Computed values

1. tetragonal NaZnBiSb (sodium zinc bismuth antimonide) (space group I4/mmm): DFT-r2SCAN volume of the conventional unit cell (16 atoms) 450.7 Å³
2. trigonal ThPu2O6 (thorium plutonium oxide) (space group P-3m1): r2SCAN+U volume of the conventional unit cell (Z = 1) 123.2 Å³
3. ZnP4 (space group P41212): DFT-PBEsol volume of the conventional unit cell (Z = 4) 355.3 Å³, volume per atom 17.77 Å³
4. orthorhombic Mn3FeRh2As3 (manganese iron rhodium arsenide) (space group Amm2): DFT-r2SCAN volume of the conventional unit cell 266.6 Å³, number of atoms in the cell 18
5. BaBiO3 (space group P-1): vdW-DF2 volume of the conventional unit cell (10 atoms) 180.8 Å³, volume per atom 18.08 Å³
6. Ba4Sc3O10 (space group I4/mmm): DFT-r2SCAN volume of the conventional unit cell 524.3 Å³, number of formula units Z 2
7. Ba-122 (Ba-122): SevenNet-l3i5 (machine-learned potential) volume of the conventional unit cell (Z = 2) 200.7 Å³
8. orthorhombic NaAuS2 (sodium gold sulfide) (space group Cmcm): DFT-r2SCAN volume of the conventional unit cell 405.9 Å³, number of formula units Z 4
9. monoclinic CsAuSe2S (space group C2/c): r2SCAN+rVV10 volume of the conventional unit cell 602.6 Å³, number of atoms in the cell 20
10. SrAu2 (space group P6/mmm): DFT-r2SCAN volume of the conventional unit cell 76.35 Å³, number of formula units Z 1, volume per atom 25.45 Å³
11. tetragonal Sr4Sb2O (space group I4mm): DFT-r2SCAN volume of the conventional unit cell (14 atoms) 429.9 Å³
12. monoclinic terbium oxyhydroxide: rev-vdW-DF2 volume of the conventional unit cell (Z = 2) 89.76 Å³
13. LaB4 (space group P4/mbm): rev-vdW-DF2 volume of the conventional unit cell (20 atoms) 222.0 Å³
14. Fe2Pt2MnNi2 (space group C2/m): DFT-PBEsol volume of the conventional unit cell (14 atoms) 173.9 Å³, volume per atom 12.42 Å³
15. rhombohedral chromium monoxide (CrO) (space group R-3m): DFT-HSE06 volume of the conventional unit cell (hexagonal axes, Z = 6) 136.9 Å³, volume per atom 11.41 Å³
16. Co5O8 (space group F-43m): r2SCAN+rVV10 volume of the conventional unit cell (Z = 4) 498.2 Å³, volume per atom 9.580 Å³